DFT results

Calculations on copper ferrite [No. 15] with r²SCAN yield a magnetic moment per atom of 0.1 Bohr magnetons per atom. When CuFe2O4 (spinel, Fd-3m) is measured, the saturation moment per atom is 0.186 μB (from saturation magnetisation). With r²SCAN, we obtain for Zr₅SnSb₃ [No. 38] a magnetic moment per atom of 0.0 Bohr magnetons per atom. Calculations on HfNiOs₂ [No. 123] with r²SCAN yield a magnetic moment per atom of 0.0 Bohr magnetons per atom. With r²SCAN, we obtain for RbScH₄ [No. 123] a magnetic moment per atom of 0.0 Bohr magnetons per atom. Calculations on As [Cmce] with r²SCAN yield a magnetic moment per atom of 0.0 Bohr magnetons per atom. With r²SCAN, we obtain for potassium fluoroformate [No. 1] a magnetic moment per atom of 0.0 Bohr magnetons per atom. Calculations on Ti₅Re₂Zn [No. 123] with r²SCAN yield a magnetic moment per atom of 0.0 Bohr magnetons per atom. Calculations on RbTeO₃ [No. 225] with HSE06 yield a magnetic moment per atom of 0.0 Bohr magnetons per atom. Calculations on K₅Au₄Se₈Cl [No. 83] with r²SCAN yield a magnetic moment per atom of 0.0 Bohr magnetons per atom. With r2SCAN+rVV10, we obtain for MoGeSi [No. 129] a magnetic moment per atom of 0.0 Bohr magnetons per atom. With r²SCAN, we obtain for RbNaFeO(PO4) [P21/m] a magnetic moment per atom of 0.0 Bohr magnetons per atom. Calculations on lanthanum iodide [No. 63] with r2SCAN+rVV10 yield a magnetic moment per atom of 0.0 Bohr magnetons per atom. With r²SCAN, we obtain for KNa(N3)2 [I422] a magnetic moment per atom of 0.0 Bohr magnetons per atom. Calculations on BaLaAgCl₆ [No. 174] with PBEsol yield a magnetic moment per atom of 0.0 Bohr magnetons per atom. With r²SCAN, we obtain for La₂PtSi₃ [No. 51] a magnetic moment per atom of 0.0 Bohr magnetons per atom. Calculations on K3U4O13 [I4mm] with r2SCAN+U yield a magnetic moment per atom of 0.0 Bohr magnetons per atom.